According to r2SCAN, La4RuIr2 (C2/m) has a computed fundamental gap including spin–orbit effects of 0.00 eV. According to r2SCAN, pyrochlore O7Sm2Zr2 has a vibrational free energy at 50 K of 59 meV atom⁻¹, a vibrational free energy at 100 K of 57 meV atom⁻¹, a vibrational free energy at 200 K of 46 meV atom⁻¹, a vibrational free energy at 298 K of 26 meV atom⁻¹, a vibrational free energy at 600 K of -70 meV atom⁻¹ and a vibrational free energy at 1000 K of -254 meV atom⁻¹. At the HSE06 with spin–orbit coupling level, CB electrons in BaO8Se2Zn (R-3) shows a thermopower at 900 K for a doping level of 1e+18 cm⁻³ of -544 μV K⁻¹, a thermopower at 900 K for a doping level of 1e+19 cm⁻³ of -347 μV K⁻¹ and a thermopower at 900 K for a doping level of 1e+20 cm⁻³ of -164 μV K⁻¹. At the r2SCAN level, BRh6Zr2 (Fm-3m) shows an E_form of -0.89 eV per atom.